DFT results

r²SCAN+rVV10 predicts that Ba2RhIn [Cm, no. 8] has a mean Bader basin volume V_Bader of Ba of 46.4 Å^3, a mean Bader basin volume V_Bader of Rh of 31.5 Å^3 and a mean Bader basin volume V_Bader of In of 32.4 Å^3.
r2SCAN gives Sr2Ni2AsP [P-6m2, no. 187] a mean Bader basin volume V_Bader of Sr of 18.6 Å^3, a mean Bader basin volume V_Bader of Ni of 17.7 Å^3, a mean Bader basin volume V_Bader of As of 26.5 Å^3 and a mean Bader basin volume V_Bader of P of 25.2 Å^3.
r2SCAN predicts that SrMn2As2 [I4/mmm, no. 139] has a mean Bader basin volume V_Bader of Sr of 20.2 Å^3, a mean Bader basin volume V_Bader of Mn of 13.9 Å^3 and a mean Bader basin volume V_Bader of As of 30.6 Å^3.
r2SCAN gives Sc5NS4 [I4/m, no. 87] a mean Bader basin volume V_Bader of Sc of 10.5 Å^3, a mean Bader basin volume V_Bader of N of 16.6 Å^3 and a mean Bader basin volume V_Bader of S of 24.0 Å^3.
r2SCAN predicts that CrZn8 [I4/mmm, no. 139] has a mean Bader basin volume V_Bader of Cr of 12.8 Å^3 and a mean Bader basin volume V_Bader of Zn of 14.3 Å^3.
r2SCAN gives Sc2NbCo2 [Immm, no. 71] a mean Bader basin volume V_Bader of Sc of 11.7 Å^3, a mean Bader basin volume V_Bader of Nb of 21.2 Å^3 and a mean Bader basin volume V_Bader of Co of 19.9 Å^3.
r2SCAN predicts that CuInBi [F-43m, no. 216] has a mean Bader basin volume V_Bader of Cu of 16.3 Å^3, a mean Bader basin volume V_Bader of In of 24.0 Å^3 and a mean Bader basin volume V_Bader of Bi of 30.7 Å^3.
r²SCAN+rVV10 predicts that K2HfTeSe2 [Cmcm, no. 63] has a mean Bader basin volume V_Bader of K of 23.2 Å^3, a mean Bader basin volume V_Bader of Hf of 15.2 Å^3, a mean Bader basin volume V_Bader of Te of 58.7 Å^3 and a mean Bader basin volume V_Bader of Se of 38.3 Å^3.
r2SCAN predicts that Ti10RhSb5 [I422, no. 97] has a mean Bader basin volume V_Bader of Ti of 12.6 Å^3, a mean Bader basin volume V_Bader of Rh of 23.3 Å^3 and a mean Bader basin volume V_Bader of Sb of 27.9 Å^3.
r2SCAN gives K2NHS2O6 [C2/c] a mean Bader basin volume V_Bader of K of 19.4 Å^3, a mean Bader basin volume V_Bader of N of 12.7 Å^3, a mean Bader basin volume V_Bader of H of 2.7 Å^3, a mean Bader basin volume V_Bader of S of 3.9 Å^3 and a mean Bader basin volume V_Bader of O of 17.4 Å^3.
r2SCAN gives Ru5Al4Ge [P4/mmm] a mean Bader basin volume V_Bader of Ru of 20.3 Å^3, a mean Bader basin volume V_Bader of Al of 5.0 Å^3 and a mean Bader basin volume V_Bader of Ge of 11.6 Å^3.
r2SCAN predicts that YPt2Al [P6_3/mmc, no. 194] has a mean Bader basin volume V_Bader of Y of 14.2 Å^3, a mean Bader basin volume V_Bader of Pt of 26.5 Å^3 and a mean Bader basin volume V_Bader of Al of 7.4 Å^3.
r2SCAN predicts that MgRuIrSi [F-43m, no. 216] has a mean Bader basin volume V_Bader of Mg of 4.4 Å^3, a mean Bader basin volume V_Bader of Ru of 17.2 Å^3, a mean Bader basin volume V_Bader of Ir of 20.6 Å^3 and a mean Bader basin volume V_Bader of Si of 10.6 Å^3.
r²SCAN+rVV10 gives Sr6Bi2ON [Fm-3m, no. 225] a mean Bader basin volume V_Bader of Sr of 20.6 Å^3, a mean Bader basin volume V_Bader of Bi of 57.2 Å^3, a mean Bader basin volume V_Bader of O of 17.6 Å^3 and a mean Bader basin volume V_Bader of N of 20.1 Å^3.
r²SCAN+rVV10 gives C14H12CuN6O2S2 [P-1] a mean Bader basin volume V_Bader of Cu of 10.0 Å^3, a mean Bader basin volume V_Bader of C of 9.8 Å^3, a mean Bader basin volume V_Bader of O of 16.8 Å^3, a mean Bader basin volume V_Bader of N of 16.7 Å^3, a mean Bader basin volume V_Bader of H of 5.0 Å^3 and a mean Bader basin volume V_Bader of S of 28.9 Å^3.
r2SCAN predicts that Y2Mg2Ge3 [C2/m, no. 12] has a mean Bader basin volume V_Bader of Y of 17.1 Å^3, a mean Bader basin volume V_Bader of Mg of 6.9 Å^3 and a mean Bader basin volume V_Bader of Ge of 37.6 Å^3.